* TiSi2/Si(001), with segregated Au: r2SCAN interface energy 1.35 J/m²
* HfNi2Ga/GaN(000-1): r2SCAN interface energy 0.62 J/m²
* TaCo3/β-Ga2O3(-201): r2SCAN interface energy 1.38 J/m²
* TiP/H-terminated diamond(111): r2SCAN interface energy 1.36 J/m²
* Dy/CdZnTe2(001): r2SCAN interface energy -1.90 J/m²
* EuSi2/Si(110), with segregated Sb: r2SCAN interface energy 0.92 J/m²
* ErZn12/Ge(110): r2SCAN interface energy 0.70 J/m²
* Ni2Si on Si(001), with segregated P: r2SCAN interface energy 1.13 J/m²
* Pd/InGaAs2(001): r2SCAN interface energy -0.88 J/m²
* NbSi2/AlN(000-1): r2SCAN interface energy 2.86 J/m²
* Zr3Au on Ge(001): r2SCAN interface energy -0.30 J/m²
* Zr5Pb3/ZnO(0001): r2SCAN interface energy -2.52 J/m²
* Ta2C on c-BN(110): r2SCAN interface energy 3.09 J/m²
* MgPd/c-BN(001): r2SCAN interface energy 4.19 J/m²
* ZrNi/AlGaN2(0001): r2SCAN interface energy -0.56 J/m²
* Ba/InAlP2(110): r2SCAN interface energy -1.80 J/m²
* VIr/6H-SiC(000-1): r2SCAN interface energy 1.39 J/m²
* TiNi/N-terminated diamond(001): r2SCAN interface energy 1.03 J/m²
* Tl/Si(110): r2SCAN interface energy 0.950 J/m²
* ZrZn2/4H-SiC(0001): r2SCAN interface energy 1.26 J/m²
* C49-TiSi2/Si(110), with segregated S: r2SCAN interface energy 1.00 J/m²
* NiSi/Ga2AsSb(001): r2SCAN interface energy 1.11 J/m²
* TiSi2/InGaAs2(110): r2SCAN interface energy 1.38 J/m²
* TiSi on Si(110), with segregated S: r2SCAN interface energy 1.15 J/m²
* Mo5Si3/InGaP2(110): r2SCAN interface energy 1.37 J/m²
* TaPd3 on InGaAs2(001): r2SCAN interface energy 0.47 J/m²
* W2B/AlGaN2(000-1): r2SCAN interface energy 2.34 J/m²
* HfGe2/CdTe(001): r2SCAN interface energy 0.357 J/m²
* CuZn/H-terminated diamond(001): r2SCAN interface energy 1.45 J/m²
* Mo2B/β-Ga2O3(001): r2SCAN interface energy 2.24 J/m²
* NbPd3/Ga2AsP(110): r2SCAN interface energy 0.63 J/m²
* TiPt8 on Ga2AsSb(001): r2SCAN interface energy -0.17 J/m²